Simulation summary

At the BEEF-vdW level, Al3CuNiPt (No. 25) shows a unit-cell volume (Z = 1) of 99.20 Å³.
At the PBE+D3(BJ) level, BiSbTe3 (No. 12) shows a unit-cell volume of 631.0 Å³ and a number of formula units Z of 4.
According to r2SCAN+U+rVV10, Br8CoNa6 (No. 166) has a unit-cell volume (hexagonal axes) of 1194 Å³ and a number of formula units Z of 3.
According to r2SCAN+rVV10, Co2SiSe4 (I-4) has a unit-cell volume of 307.9 Å³ and a number of formula units Z of 2.